{"compound": "YPdSi", "space_group": "Pmmn", "system": "(010) surface, ending in half a plane of Y over Pd, Si, Pd, Si, 2 Y, Si, Pd, Si, Pd and 2 Y", "method": "r²SCAN", "surface energy σ [J m-2]": 1.56}
{"compound": "Rh₂SnSr₂", "space_group": "C2/c", "method": "r²SCAN", "elastic stiffness constant C44 [GPa]": 28.8, "elastic stiffness constant C55 [GPa]": 31.3, "elastic stiffness constant C66 [GPa]": 34.4, "elastic stiffness constant C15 [GPa]": -11.5, "elastic stiffness constant C25 [GPa]": -1.3, "elastic stiffness constant C35 [GPa]": -2.4}
{"compound": "Bi₂Cd", "space_group": "Pnnm", "method": "r2SCAN+rVV10", "magnetic moment [Bohr magnetons per atom]": 0.00}
{"compound": "As₂Cu₂LaSr", "space_group": "P-3m1", "method": "r²SCAN", "modulus of rigidity [GPa]": 50.1, "elastic modulus [GPa]": 123, "lateral contraction ratio ν": 0.23, "volumetric mass density [g/cm³]": 6.36, "bulk modulus −V(∂P/∂V) [GPa]": 75.1, "A^U": 0.14}
{"compound": "(100) Ba₂CaSr₆ surface", "space_group": "C2/m", "system": "6.2 Å thick layer", "method": "GGA-PBEsol", "remark": "doubtful", "density of electronic states g(E) within roughly 0.2 eV on either side of the Fermi level [states/eV per atom]": 2.011}
{"compound": "Ba₄Nb₂O₁₂Tc", "space_group": "R3m", "method": "r²SCAN", "electron band mass [mₑ]": 12.00}
{"compound": "La2MnScS5", "space_group": "Cmc21", "method": "r²SCAN", "PDOS(E_F) of lanthanum 5d orbitals per eV per atom of La": 0.46, "PDOS(E_F) of lanthanum 4f orbitals per eV per atom of La": 0.21, "PDOS(E_F) of manganese 3d orbitals per eV per atom of Mn": 0.72, "PDOS(E_F) of scandium 3d orbitals per eV per atom of Sc": 1.35, "PDOS(E_F) of sulfur 3p orbitals per eV per atom of S": 0.047}
{"compound": "Ga₂MgPt₄Sc", "space_group": "Amm2", "system": "in the unit cell of MgScPt₄Si₂", "method": "r²SCAN", "density of electronic states g(E) within roughly 0.2 eV on either side of the Fermi level [states/eV per atom]": 0.309}